TaVRu [I4mm] by r2SCAN => stiffness matrix element C11 388 GPa, stiffness matrix element C12 188 GPa, stiffness matrix element C13 155 GPa, stiffness matrix element C33 399 GPa, stiffness matrix element C44 105 GPa, stiffness matrix element C66 89.8 GPa
HfCu2Ga3 [Cmmm] by r2SCAN => wavelength of the reflectance dip 390 nm, reflectance R(λ_dip) 51 %
Hf2Rh6C [Fm-3m] by HSE06 => computed energy gap 0.00 eV
CuNb2Br2F12 [P-1] by HSE06 => computed minimum direct band gap 0.85 eV
dihafnium silicide on a silicon(001) substrate, with interfacial Mg by r2SCAN => interfacial energy γ 1.07 J/m²
C12H20Cl2PdS2 [P-1] by r²SCAN+rVV10 shifted to the HSE06 gap => refractive index n at 30° from [100] (λ = 589 nm) 1.74, n(589 nm) at 49° from the b axis 1.90, refractive index (589 nm, 31° from c) 1.91
RhGaGe [F-43m] by r2SCAN => ε2^inter(3 eV) 15, ε2^inter(5 eV) 5.1
Zr2Co3Ir [R-3m] by r2SCAN => G 74.3 GPa, E 195 GPa, Poisson coefficient 0.31, crystallographic density Dx 10.3 g/cm^3, bulk modulus 168 GPa, Ranganathan–Ostoja-Starzewski anisotropy index 0.45
Mn2Ge3O8 [C2/m], calculated at 600 K by r²SCAN+U => median mean free path of heat-carrying phonons 20 nm, thermal-conductivity-weighted median phonon group velocity 4.0 km/s, median relaxation time τ of the heat carriers 4.7 ps
CoSnF6·6H2O [P-1] by r²SCAN+U+rVV10 => average QTAIM charge of Co 1.51 e, average QTAIM charge of Sn 2.84 e, average QTAIM charge of O -1.25 e, average QTAIM charge of H 0.64 e, average QTAIM charge of F -0.76 e
BaNiIr2 [R3m] by r2SCAN => DOS at EF 0.65 per eV per atom
Hf2Zr3Zn [P4/mmm] by r2SCAN => Hf 5d orbital occupancy per atom 3.0, mean energy of the filled hafnium 5d states measured from the Fermi level -1.48 eV, Zr 4d orbital occupancy per atom 3.2, mean energy of the filled zirconium 4d states measured from the Fermi level -1.50 eV, Zn 3d orbital occupancy per atom 9.9, mean energy of the filled zinc 3d states measured from the Fermi level -7.31 eV